C10H4CuN5O2 (P-1) by r2SCAN+rVV10 -> electrons per atom (filled shells, N 2p) 3.6, band centre from the valence band top (filled shells, N 2p) -5.40 eV, electrons per atom (filled shells, H 1s) 0.6, band centre from the valence band top (filled shells, H 1s) -6.62 eV
LaPt3B (#99) by r²SCAN -> electrons per atom (filled shells, La 5d) 2.0, band centre from the Fermi level (filled shells, La 5d) -3.95 eV, electrons per atom (filled shells, La 4f) 0.3, band centre from the Fermi level (filled shells, La 4f) -2.88 eV, electrons per atom (filled shells, Pt 5d) 8.9, band centre from the Fermi level (filled shells, Pt 5d) -3.85 eV